{"formula": "In3Al3Sb3PAs2", "sg": "Cm", "xc": "PBE", "unit cell volume (Z = 2) [Å³]": 700.8, "volume per atom [Å³]": 29.20}
{"formula": "WO3", "sg": "P4/nmm", "xc": "PBEsol", "unit cell volume [Å³]": 111.1, "number of formula units Z": 2, "volume per atom [Å³]": 13.88}
{"formula": "ZrMn2", "sg": "I4/mmm", "xc": "WC", "unit cell volume (Z = 2) [Å³]": 83.97, "volume per atom [Å³]": 13.99}
{"formula": "MgGa2GeO6", "sg": "P2/c", "xc": "r2SCAN", "unit-cell volume (Z = 4) [Å³]": 427.6}
{"formula": "CoPt6In", "sg": "P4/mmm", "xc": "PBEsol", "remark": "not the ground state", "unit cell volume [Å³]": 120.2, "number of formula units Z": 1}
{"formula": "Mg2NiSi", "sg": "P63/mmc", "xc": "PBEsol", "unit cell volume [Å³]": 123.7, "number of atoms in the cell": 8}
{"formula": "KH2S3", "sg": "P-1", "xc": "r2SCAN", "cell volume V [Å³]": 527.8, "number of formula units Z": 4, "volume per atom [Å³]": 21.99}
{"formula": "Pt2RuAl4", "sg": "R3m", "xc": "MACE-MPA-0 (machine-learned potential)", "unit cell volume (hexagonal axes, Z = 3) [Å³]": 321.4, "volume per atom [Å³]": 15.30}
{"formula": "CsGdSe2", "sg": "R-3m", "xc": "MACE-MPA-0+D3(BJ) (machine-learned potential)", "unit cell volume (hexagonal axes, Z = 3) [Å³]": 390.9}
{"formula": "ZrTaNbN3", "sg": "C2/m", "xc": "PBE", "unit-cell volume (24 atoms) [Å³]": 269.2, "volume per atom [Å³]": 11.22}
{"formula": "Cu3As", "sg": "P63cm", "xc": "r2SCAN+rVV10", "volume of the unit cell [Å³]": 315.6, "number of formula units Z": 6}
{"formula": "sphene (CaTiSiO5)", "sg": "C2/c", "xc": "revPBE+D3", "unit cell volume (32 atoms) [Å³]": 368.6}
{"formula": "Th2BiTe", "sg": "Fm-3m", "xc": "r2SCAN", "volume of the unit cell [Å³]": 474.2, "number of atoms in the cell": 16}
{"formula": "MgZr2N3I", "sg": "P4/mmm", "xc": "PET-OMAD-S (machine-learned potential)", "unit cell volume (Z = 1) [Å³]": 105.7}
{"formula": "TaMo3", "sg": "Pm-3n", "xc": "MACE-MPA-0 (machine-learned potential)", "conventional cell volume [Å³]": 132.4, "number of formula units Z": 2, "volume per atom [Å³]": 16.56}
{"formula": "Ti4AlN2S", "sg": "P-6m2", "xc": "HSE12s", "cell volume [Å³]": 98.65, "number of formula units Z": 1, "volume per atom [Å³]": 12.33}